DFT results

Formula	Space group	Case	Theory	Frequency of the lowest Γ-point optical mode (negative values denote imaginary frequencies) [cm-1]
2H-metallic silver	-	strained +1.5% in shear between [11$\bar{2}$0] and [0001]	LDA	70.62
In$_{2}$B$_{2}$AsSb$_{3}$	Pmm2	-	PET-OMAD-S (machine-learned potential)	43.67
WIrTiAl	F-43m	-	HISS	104.3
CuHg2GaTeS3	P1	-	r2SCAN	28.03
CdHgSeTe	R3m	-	PBEsol	20.30
scandium iridium oxide (Sc$_{2}$IrO$_{6}$)	P4$_{2}$/mnm	-	PBEsol	95.20
trirutile MgBi$_{2}$O$_{6}$	-	+2% uniaxial deformation along [001]	r2SCAN	69.11
MgTi$_{2}$O$_{5}$ (magnesium dititanate)	Cmcm	-	r2SCAN	86.64